Calculated properties

TlU2O6 [Fm-3m, cubic]; DFT-r2SCAN (remark: the magnetic order is undecided); total spin moment 1.00 μB per formula unit
MgAl6GeP8 [Pmn21, orthorhombic]; DFT-r2SCAN; total spin moment 0.00 μB per formula unit
CdCrSi4O10 [P4/ncc]; TASK (remark: another spin order may be lower); total spin moment 4.00 μB per formula unit
WMoTe4 [Pmn21, orthorhombic]; DFT-r2SCAN; total spin moment 0.00 μB per formula unit
AgCrSe2 [R3m]; DFT-PBE (remark: other calculations of this phase find no net moment); total spin moment 3.0 μB per formula unit
SrCdHf2S6 [P-31m, trigonal]; r2SCAN+rVV10; total spin moment 0.00 μB per formula unit
BaV2Sb2 [Pm, monoclinic]; DFT-r2SCAN; total spin moment 0.01 μB per formula unit
TlScSe2 [R-3m, rhombohedral]; r2SCAN+rVV10; total spin moment 0.00 μB per formula unit
Tl3Bi [R-3m, rhombohedral]; DFT-r2SCAN; total spin moment 0.00 μB per formula unit
MoAg2 [Immm]; DFT-PBEsol (remark: another spin order may be lower); total spin moment 0.64 μB per formula unit
Ce2SbN [R-3m, rhombohedral]; DFT-r2SCAN; total spin moment 0.00 μB per formula unit
Ti2C [I41/amd]; DFT-r2SCAN; total spin moment 0.00 μB per formula unit
Ti2SnO6 [P42/mnm, tetragonal]; r2SCAN+U+rVV10; total spin moment 0.00 μB per formula unit
Ba3UO6 [R-3, rhombohedral]; r2SCAN+rVV10; total spin moment 0.00 μB per formula unit
RbErS2 [P63/mmc, hexagonal]; DFT-PBEsol (remark: another spin order may be lower); total spin moment 3.00 μB per formula unit
Rh2NbAl [P4/mmm, tetragonal]; DFT-r2SCAN; total spin moment 0.00 μB per formula unit